Computed values

1. AuPd4Fe (Pmmm, no. 47): HSE volume of the unit cell (6 atoms) 90.78 Å³
2. Be2TlKCl6 (C2/c, no. 15): r²SCAN+rVV10 unit cell volume (40 atoms) 1089 Å³, volume per atom 27.23 Å³